Calculated properties

With EAM (force field), we obtain for Ag3Al5 (No. 8) a unit cell volume (Z = 2) of 266.7 Å³.
Calculations on AgPt2Se4 (P2/m) with r²SCAN+rVV10 yield a unit cell volume (14 atoms) of 308.3 Å³.
With HSEsol, we obtain for V2WGe2 (P4/mbm) a unit cell volume (10 atoms) of 138.0 Å³.
Calculations on Cu4AgAl (No. 12) with PET-OMAD-S (machine-learned potential) yield a unit cell volume of 152.7 Å³ and a number of formula units Z of 2.
With r²SCAN, we obtain for CsZnRh2Te6 (No. 162) a unit cell volume (10 atoms) of 358.0 Å³.
With PET-OMat-S (machine-learned potential), we obtain for Cd3Zn4SSe6 (Cm) a unit cell volume (Z = 2) of 716.9 Å³.
With r²SCAN, we obtain for AgCd(CO3)F (No. 188) a unit cell volume (14 atoms) of 185.5 Å³ and a volume per atom of 13.25 Å³.
Calculations on K2Se3 (Cmc21) with PBEsol yield a unit cell volume of 583.3 Å³ and a number of formula units Z of 4.
Calculations on SiGe (Pmma) with GFN1-xTB (tight binding) yield a unit cell volume of 92.40 Å³ and a number of formula units Z of 2.
With PBEsol, we obtain for TiTaNi2Al2Si2 (No. 25) a unit cell volume (Z = 1) of 108.6 Å³.
With r²SCAN, we obtain for PdHf2O6 (C2/c) a unit cell volume (Z = 4) of 399.2 Å³.
With MACE-MPA-0+D3(BJ) (machine-learned potential), we obtain for wolframite-type ScTaO4 (No. 13) a unit cell volume of 141.1 Å³ and a number of formula units Z of 2.
With PET-MAD-S 1.6 (machine-learned potential), we obtain for Ti3WAl2 (No. 164) a unit cell volume of 95.43 Å³ and a number of formula units Z of 1.
Calculations on NiCuAl2 (No. 156) with rSCAN yield a unit cell volume of 52.30 Å³ and a number of atoms in the cell of 4.
Calculations on Ag2GaBS4 (No. 82) with HSE06 yield a unit cell volume of 302.1 Å³ and a number of atoms in the cell of 16.
Calculations on stannite Cu2CdSnSe4 (I-42m) with r²SCAN yield a unit cell volume of 392.5 Å³ and a number of formula units Z of 2.
Calculations on HfGe2 (No. 63) with r²SCAN yield a unit cell volume (Z = 4) of 212.6 Å³ and a volume per atom of 17.72 Å³.
Calculations on ordered Cs0.5Rb0.5LiCdTe2 (No. 21) with PET-OMat-S (machine-learned potential) yield a unit cell volume of 689.2 Å³, a number of atoms in the cell of 20 and a volume per atom of 34.46 Å³.
Calculations on Sc2S2Se (Immm) with HSE06 yield a unit cell volume (Z = 2) of 228.0 Å³ and a volume per atom of 22.80 Å³.
Calculations on Sn3AsTe2 (No. 12) with PBEsol yield a unit cell volume (Z = 2) of 338.1 Å³.
With PBEsol, we obtain for ZrNi3Ge2Si2 (Pm) a unit cell volume (8 atoms) of 111.1 Å³.
With r²SCAN+rVV10, we obtain for Li2Sr3Nb4O13 (No. 139) a unit cell volume of 539.9 Å³ and a number of atoms in the cell of 44.
Calculations on CdAlGaSe4 (No. 82) with LDA yield a unit cell volume of 343.1 Å³ and a number of formula units Z of 2.
With r²SCAN, we obtain for CaY5Ag6 (No. 65) a unit cell volume (24 atoms) of 574.6 Å³.